{"formula": "NdScSi", "sg": "I4/mmm", "xc": "r²SCAN+rVV10", "hyperbolic bandwidth [eV]": 0.00, "C*": 3, "CIE L*": 74, "a*": 2, "b* color value (+ yellow, − blue)": 1, "minimum principal-axis plasma energy ħω_p,min [eV]": 1.61}
{"formula": "PbHgS", "sg": "Cmme", "xc": "r²SCAN+rVV10", "hyperbolic bandwidth [eV]": 0.00, "C*": 5, "CIE L*": 70, "a*": 4, "b* color value (+ yellow, − blue)": -3, "minimum principal-axis plasma energy ħω_p,min [eV]": 2.35}
{"formula": "Ta3Zn3N", "sg": "Fd-3m", "xc": "r²SCAN", "hyperbolic bandwidth [eV]": 0.00, "C*": 1, "CIE L*": 74, "a*": -1, "b* color value (+ yellow, − blue)": 1, "minimum principal-axis plasma energy ħω_p,min [eV]": 2.16}
{"formula": "Ta5As4", "sg": "I4/m", "xc": "r²SCAN+rVV10", "hyperbolic bandwidth [eV]": 0.00, "C*": 3, "CIE L*": 75, "a*": 0.00, "b* color value (+ yellow, − blue)": 3, "minimum principal-axis plasma energy ħω_p,min [eV]": 2.31}
{"formula": "Sc3C2", "sg": "R-3m", "xc": "r²SCAN+rVV10", "hyperbolic bandwidth [eV]": 0.19, "C*": 2, "CIE L*": 69, "a*": 2, "b* color value (+ yellow, − blue)": 0.0, "minimum principal-axis plasma energy ħω_p,min [eV]": 0.34}